Computed values

Within DFT-PBEsol, ErSb₂O₄Cl (P4/mmm) is found to have a cell volume V (Z = 1) of 120.7 Å³.
Within DFT (LDA), CaScS2 (R-3m) is found to have a cell volume V (hexagonal axes, 12 atoms) of 224.3 Å³.